r²SCAN+U predicts that BiLa3Mn8O20 (space group Pm) has an electron occupation of the 5d subshell per lanthanum atom of 1.1, a mean energy of the filled lanthanum 5d states measured from the valence band edge of -3.25 eV, an electron occupation of the 4f subshell per lanthanum atom of 0.2, a mean energy of the filled lanthanum 4f states measured from the valence band edge of -2.23 eV, an electron occupation of the 6s subshell per bismuth atom of 1.8 and a mean energy of the filled bismuth 6s states measured from the valence band edge of -7.96 eV.